GGA-PBEsol gives Be₃Rh in Pmmn a unit cell volume of 73.76 Å³ and a number of atoms in the cell of 8.
GGA-PBEsol gives Sc₂YN₃ in I4/mmm a unit-cell volume of 147.5 Å³, a number of atoms in the cell of 12 and a volume per atom of 12.29 Å³.
r²SCAN gives LaKTe₂ in R3̄m a unit-cell volume (hexagonal axes) of 471.5 Å³ and a number of atoms in the cell of 12.
rVV10 predicts that W3Se4Te2 in P3m1 has a unit cell volume of 208.2 Å³ and a number of atoms in the cell of 9.
MACE-MPA-0 (machine-learned potential) gives ordered Ta₀.₅Nb₁.₅NiSi₂ in Cm a cell volume of 282.7 Å³, a number of atoms in the cell of 20 and a volume per atom of 14.13 Å³.
MACE-MPA-0 (machine-learned potential) predicts that germanium(II) sulfide (GeS) in P6̄m2 has a unit cell volume of 40.97 Å³, a number of formula units Z of 1 and a volume per atom of 20.49 Å³.
r²SCAN+rVV10 predicts that NaC₃H₂O₃N₃·H₂O in P1̄ has a unit cell volume of 283.2 Å³ and a number of formula units Z of 2.
rigid-ion Morse (force field) predicts that ZnSr₂O₃ in Pnma has a volume of the conventional unit cell of 353.8 Å³ and a number of formula units Z of 4.
CHGNet 0.3.0 (machine-learned potential) gives Ti₂HfInN₄ in P2/m a conventional cell volume (Z = 1) of 87.66 Å³ and a volume per atom of 10.96 Å³.
r²SCAN+rVV10 predicts that Th₂NaO₂Te₂Cl in I4/mmm has a cell volume of 394.6 Å³, a number of atoms in the cell of 16 and a volume per atom of 24.66 Å³.
r²SCAN+rVV10 gives NaGeVS₃ in P2₁/m a unit cell volume (12 atoms) of 239.8 Å³.
GGA-PBEsol gives chromium metal (Cr) in Pm3̄n a cell volume of 90.21 Å³ and a number of atoms in the cell of 8.
r²SCAN+rVV10 predicts that TiSrTl₂S₄ in Pmn2₁ has a volume of the conventional unit cell (Z = 2) of 467.5 Å³.
PET-OMat-S (machine-learned potential) predicts that Sn₃Ta₄Sc₄Ge in I4mm has a conventional cell volume of 505.1 Å³ and a number of formula units Z of 2.
r²SCAN gives NiY₂Ge₆ in Cmce a volume of the conventional unit cell (72 atoms) of 1361 Å³ and a volume per atom of 18.90 Å³.
PET-OMat-S (machine-learned potential) predicts that Sc2FeAlO6 in R3 has a conventional cell volume (hexagonal axes) of 319.6 Å³ and a number of formula units Z of 3.
SevenNet-0 (machine-learned potential) predicts that Al₂In₃As₄P in Imm2 has a unit-cell volume of 525.9 Å³ and a number of formula units Z of 2.
r²SCAN predicts that YSi₂N₃ in Pnna has a unit cell volume of 307.2 Å³ and a number of formula units Z of 4.
r²SCAN gives MgCoGa in P4/nmm a conventional cell volume (6 atoms) of 93.90 Å³.
rev-vdW-DF2 predicts that ordered MoS₀.₇₅Te₁.₂₅ in Cm has a volume of the conventional unit cell (24 atoms) of 545.3 Å³.
r²SCAN gives ThAl2Si2 in P-3m1 a unit cell volume of 104.9 Å³, a number of formula units Z of 1 and a volume per atom of 20.98 Å³.
PET-MAD-S 1.6 (machine-learned potential) gives Rb4OBr2 in I4/mmm a unit-cell volume (14 atoms) of 514.1 Å³.
GGA-PBEsol gives GaSe₂ in P1 a volume of the conventional unit cell (6 atoms) of 143.6 Å³.
r²SCAN+rVV10 gives CsPbF3 in R3m a unit cell volume (hexagonal axes) of 387.4 Å³ and a number of atoms in the cell of 15.